TeO2 (Ima2, No. 46) | DFT (PBEsol) | lowest zone-centre optic mode frequency (negative when imaginary) 41.97 1/cm | κl,avg (300 K) 1.192 W m-1 K-1 | Tr(κL)/3 at 300 K with zero isotopic mass variance 1.194 W m-1 K-1; vs experiment: TeO2 (paratellurite, P41212): thermal conductivity = 3 W/(m K) (single crystal)